PBEsol+SOC predicts that MgTi2Pt2 (space group Immm) (remark: another spin order may be lower) has a total spin moment per formula unit of 0.84 μB.

r2SCAN meta-GGA gives CoAlSi (space group F4̄3m, #216) a total spin moment per formula unit of 0.00 μB.

r²SCAN+rVV10 predicts that InAl3As4 (space group R3m) has a total spin moment per formula unit of 0.00 μB.

r2SCAN meta-GGA gives Sc₆Rh₂Sn (space group Immm, #71) a total spin moment per formula unit of 0.00 μB.